Computed values

Within PBEsol+DMFT at 600 K with a fixed double counting, paramagnetic, Ni$_8$Sn in I4/mmm, tetragonal (double counting: fixed, kelvin: 600) is found to have a DMFT bandgap E$_g$ in the PM phase of 0.0 eV, a correlation-induced mass enhancement calculated with DMFT of 1.9, a DMFT Sommerfeld coefficient C$_{el}$/T per formula unit of 78.3 mJ/(mol K²), a max. long-lived local moment m$_z$ (DMFT, PM phase) of 0.2 Bohr magnetons and a largest instantaneous local magnetic moment along one axis from DMFT of 1.02 Bohr magnetons.
CsCl-type DyMg was studied in PBE (remark: 4f moments left out), where its net spin moment equals 0.00 μ_B/atom.
NaVN$_2$ in Pna2$_1$, orthorhombic was studied in a learned potential, where its energy difference E(lowest other structure found) − E(crystal) with both relaxed by an ML potential instead of DFT equals -61 meV/atom.
BaCuBS$_3$ in Pnma, orthorhombic was studied in r²SCAN, where its calculated bandgap energy equals 1.67 eV.